tetragonal AlOs2Sc3 [P4/mmm, no. 123] by r²SCAN → worst-axis ρ0λ 27.7 ×10⁻¹⁶ Ω m²
hexagonal Rh2Sn3 [P6_3/mmc, no. 194] by r²SCAN → worst-axis ρ0λ 26.0 ×10⁻¹⁶ Ω m²
tetragonal Al5Co4Pd [P4/mmm, no. 123] by r²SCAN → worst-axis ρ0λ 20.3 ×10⁻¹⁶ Ω m²
orthorhombic B4Ir2La2Rh3 [Fmmm, no. 69] by r²SCAN → worst-axis ρ0λ 39.7 ×10⁻¹⁶ Ω m²
orthorhombic GeMg5Sc6 [Cmmm, no. 65] by r²SCAN → worst-axis ρ0λ 34.3 ×10⁻¹⁶ Ω m²
Ba3Ta2O7 [I4/mmm] by r²SCAN → worst-axis ρ0λ 145 ×10⁻¹⁶ Ω m²
monoclinic As4Ni2Pd2Ti2Zr [Pm, no. 6] by r²SCAN → worst-axis ρ0λ 123 ×10⁻¹⁶ Ω m²
orthorhombic Nb13Pd3 [Amm2, no. 38] by r²SCAN → worst-axis ρ0λ 14.9 ×10⁻¹⁶ Ω m²
rhombohedral MnPt2Sn4 [R-3m, no. 166] by r²SCAN → worst-axis ρ0λ 96.3 ×10⁻¹⁶ Ω m²
monoclinic Pd2Pt5Sc5 [C2/m, no. 12] by r²SCAN → worst-axis ρ0λ 20.6 ×10⁻¹⁶ Ω m²
2H-NbSe2 by r2SCAN+rVV10 → worst-axis ρ0λ 83.1 ×10⁻¹⁶ Ω m², current spin polarization 18 %
tetragonal PbPd2Pr2 [P4/mbm, no. 127] by r²SCAN → worst-axis ρ0λ 21.4 ×10⁻¹⁶ Ω m²